Task: estimate the r²SCAN result for monoclinic ZrTaC (C2/m, #12).
Answer: N(E$_F$) 0.58 per eV per atom

Q: What does r²SCAN give for orthorhombic magnesium selenate (MgSeO$_4$) (Cmcm, #63) (temperature: 600 K)?
A: The third- to second-order force ratio F$_3$/F$_2$ in percent at classical thermal displacements is 20, the four-phonon scattering as a percentage of all scattering of heat-carrying phonons is 11 and the wave-like tunneling share of κ$_L$ in percent is 12.

Q: What does r2SCAN+U give for the (010) surface of SrFeF5 (P21/c) (ending in half a plane of F over F)?
A: The filled surface-state level above E$_v$ is 0.61 eV, the energy of the lowest unoccupied surface state below the CBM is 0.37 eV and the scalar surface stress ½ Tr f (positive if tensile) is 0.8 N/m.

Q: What does HSE give for HgBeZn2S2Se2 (P2)?
A: The maximum zone-centre vibrational frequency of the computational cell is 467.7 1/cm and the enthalpy of mixing ΔH$_{mix}$ from the Cmm2 end members HgZn$_3$S$_2$Se$_2$ and HgBe$_3$S$_2$Se$_2$ is 1.358 meV per atom.

Task: estimate the GGA-PBEsol result for an arsenic-for-sulfur substitution in orthorhombic Cd$_4$SSe$_3$ (Pmm2, #25) (substitution level 1/4).
Answer: substitution energy 2.16 eV

Task: estimate the r2SCAN+rVV10 result for the Sc(0001)/CaF$_2$(110) (fluorite type) interface (remark: this method failed a lab check: a work of adhesion's change between two substrates).
Answer: interfacial work of separation 0.970 J m⁻², adhesion work (no more than twice the surface energy of the metal) 0.970 J m⁻² and contact angle 111 °

Q: What does r²SCAN give for the (10$\bar{1}$10) face of rhombohedral Hf$_3$Ta$_2$C$_5$ (R$\bar{3}$m, #166)?
A: The E$_{ad}$ of H using r²SCAN is -0.24 eV.

Q: What does optPBE-vdW give for a silicon-for-bismuth substitution in tetragonal LaPd$_6$Bi (P4/mmm, #123) (substitution level 1/4)?
A: The substitution energy is -0.12 eV.